DFT results

r²SCAN gives the (100) facet of barium iron phosphide (BaFeP) (P4/nmm, No. 129) (5.7 Å film) a work function of 2.63 eV.

r²SCAN gives lead zirconium oxide (PbZrO₃) (R3̄c, No. 167) a field gradient Vzz (Pb) of 16.1 ×10²¹ V/m², a field gradient's asymmetry (Pb) of 0.00, a field gradient Vzz (Zr) of 2.01 ×10²¹ V/m², a field gradient's asymmetry (Zr) of 0.00, a quadrupole coupling size (Zr) of 8.57 MHz and a highest NQR line (Zr) of 2.57 MHz.

r²SCAN gives the 119Sn nuclear gamma resonance (NGR) spectrum of Ca₃Ag₃Sn intermetallic (C2/m, No. 12) an isomer shift against CaSnO3 or SnO2 (Sn) of 1.94 mm/s, a quadrupole splitting (Sn) of -0.66 mm/s, a field gradient Vzz (Sn) of 7.77 ×10²¹ V/m² and a field gradient's asymmetry (Sn) of 0.35.

r²SCAN gives Ba₃Ge₆O₉N₄ (P3, No. 143) a bulk over shear modulus of 1.85, a longitudinal sound speed of 5.07 km/s, a transverse sound speed of 2.84 km/s, a mean sound speed of 3.16 km/s, a Debye temperature of 376 K and a minimum lattice thermal conductivity of 0.96 W/(m K).

r²SCAN gives ScNi₅ intermetallic (Cmmm, No. 65) a width of hyperbolic range of 0.00 eV and a mean interband ε2 from 800 to 2500 nm of 45.

r²SCAN with HSE06 band edges predicts that As vacancy in Ca3Al2As4 (C2/c) (site 8f at 0.15 0.09 0.94, in the growth that favours it most) (remark: further charges may be stable) has a formation energy with Fermi level at valence band top (charge +3) of 1.27 eV, a formation energy with Fermi level at valence band top (charge +2) of 1.12 eV, a formation energy with Fermi level at valence band top (charge +1) of 1.00 eV, a formation energy with Fermi level at valence band top (charge 0) of 2.00 eV, a formation energy with Fermi level at valence band top (charge -1) of 3.27 eV and a formation energy with Fermi level at valence band top (charge -2) of 4.86 eV.

r²SCAN predicts that Rb₂Ag(SCN)₃ (P2₁/c, No. 14) has a mean electron mass of 0.99 m_e.

GFN1-xTB (tight binding) predicts that Ga₃PAs₂ (P3m1, No. 156) (+1% uniaxial strain along [0001]) has an energy relative to the unstrained cell of 0.754 meV/atom and a uniaxial stress, positive in tension of 1.024 GPa.

r²SCAN + spin-orbit coupling predicts that electrons as charge carriers in Al₂CS (P4̄m2, No. 115) (remark: The undoped crystal's own electrons and holes change the coefficient by 10 μV/K or more up to 10¹⁸ per cm³ at 900 K, and the second set's often at heavier doping and lower temperature too. Those values hang on the gap, and on giving electrons and holes the same relaxation time. r2SCAN usually makes a gap too narrow. HSE06 gives these bands a gap of 1.18 eV) has a Seebeck coefficient at 600 K (doping 1e+18 per cm³) of -419 μV/K, a Seebeck coefficient at 600 K (doping 1e+19 per cm³) of -227 μV/K and a Seebeck coefficient at 600 K (doping 1e+20 per cm³) of -78 μV/K.

r²SCAN+U gives Cs4UCl7 (C2/m) a computed band gap of 2.17 eV.

r²SCAN+U predicts that InGeWO₆ (P4₂nm, No. 102) has a Neel temperature of 23 K, a mean field temperature of 31 K, a Curie Weiss temperature of -34 K, a magnon bandwidth of 17 meV, a fastest magnon speed of 12 km/s and a slowest magnon speed of 5.3 km/s.

r²SCAN predicts that La₃CuZn₂ intermetallic (Cmmm, No. 65) has a unscreened plasma energy of free electrons of 3.83 eV, a least unscreened plasma energy over polarisations of 3.74 eV, a lowest plasmon of 11.69 eV, a plasmonic quality −ε1/ε2 at 633 nm of 0.16, a sunlight absorbed by an opaque piece of 38 % and a daylight through a 10 nm film of 23 %.

r²SCAN and HSE06 predicts that Ca2InRuO6 (P21/c) has an electronic permittivity of 5.11, an ionic permittivity of 15.1, a refractive index of 2.26, a birefringence of 0.050, a reflectance below the gap of 0.149 and an electronic polarisability of 16.7 Å³ per formula unit.

r²SCAN predicts that a substitutional magnesium impurity at the zinc site in PtAu₂Zn intermetallic (P4mm, No. 99) (1 in 8) has a lattice constant a of 2.888 Å, a lattice constant c of 7.666 Å, a mean distance from the doped site to its 12 nearest neighbours of 2.769 Å and a change in volume per atom of 0.525 %.

r²SCAN gives Ba₂As₂O₅ (P2₁/c, No. 14) a nearest neighbours (As–O) of 1.75 Å and a nearest neighbours (Ba–O) of 2.66 Å.

HSE gives K₃TaCl₂F₆ (P3̄m1, No. 164) a computed band gap of 5.32 eV.